Computed values

HSE06 hybrid DFT predicts that La₂NiTiO₆ (P2₁/c) (temperature: 300) has a fraction of the scattering of heat-carrying phonons arising from four-phonon (4ph) processes in an HSE06 Boltzmann transport calculation at 300 K of 5.1 % and a cutoff MFP giving half of the total lattice thermal conductivity at 300 K by the BTE with the HSE06 hybrid functional of 69.7 nm. HSE06 hybrid DFT predicts that FeSn₂SbO₈ (Cmmm) (temperature: 300) has a fraction of the scattering of heat-carrying phonons arising from four-phonon (4ph) processes in an HSE06 Boltzmann transport calculation at 300 K of 3.2 % and a cutoff MFP giving half of the total lattice thermal conductivity at 300 K by the BTE with the HSE06 hybrid functional of 76.1 nm. HSE06 hybrid DFT predicts that Ga₃Al₃O₈ (Cm) (temperature: 300) has a fraction of the scattering of heat-carrying phonons arising from four-phonon (4ph) processes in an HSE06 Boltzmann transport calculation at 300 K of 7.3 % and a cutoff MFP giving half of the total lattice thermal conductivity at 300 K by the BTE with the HSE06 hybrid functional of 30.1 nm. HSE06 hybrid DFT predicts that Mg4VO5 (C2/m) (temperature: 300) has a fraction of the scattering of heat-carrying phonons arising from four-phonon (4ph) processes in an HSE06 Boltzmann transport calculation at 300 K of 6.4 % and a cutoff MFP giving half of the total lattice thermal conductivity at 300 K by the BTE with the HSE06 hybrid functional of 47.2 nm.